r²SCAN gives CaPtAuRhO6 (P2/m, monoclinic) a net moment of 0.00 μB/formula unit.

GGA-PBEsol predicts that Ti3Si (P42/n) has a net moment of 0.00 μB/formula unit.

r²SCAN predicts that KTeF5 (Pbcm, orthorhombic) has a net moment of 0.00 μB/formula unit.

r²SCAN gives Ca4B6O13 (I-43m, cubic) a net moment of 0.00 μB/formula unit.

r2SCAN+U gives CoTe6O13 (P-1, triclinic) a net moment of 0.00 μB/formula unit.

r²SCAN gives Li3CaPt2SnBi (P-4m2, tetragonal) a net moment of 0.00 μB/formula unit.

HSE gives MnNiV2O7 (C2) (remark: not the ground state) a net moment of 7.00 μB/formula unit.

r2SCANh gives W2O5I2 (Fmm2, orthorhombic) a net moment of 0.00 μB/formula unit.

PBEsol+SOC predicts that Mn3As (P6_322, hexagonal) (remark: not the ground state) has a net moment of 5.77 μB/formula unit.

r2SCAN+U gives Li4Mn2(CO3)3(O2)3 (R3c, rhombohedral) a net moment of 0.00 μB/formula unit.

r²SCAN gives V2WC2 (P63mc) a net moment of 0.00 μB/formula unit.

r²SCAN predicts that KScW2O8 (P-3m1, trigonal) has a net moment of 0.00 μB/formula unit.